Computed values

- tetragonal PtPd₂Ta (I4/mmm, tetragonal): r²SCAN magnitude of CQ(Pd) 10.6 MHz, highest-frequency Pd NQR line 3.17 MHz
- Ti2V2Mo (C2/m): r²SCAN magnitude of CQ(V) 1.96 MHz, highest-frequency V NQR line 0.421 MHz, Mo-site Vzz 3.48 ×10²¹ V/m², asymmetry parameter of the electric field gradient at Mo 0.59, magnitude of CQ(Mo) 1.85 MHz, highest-frequency Mo NQR line 0.524 MHz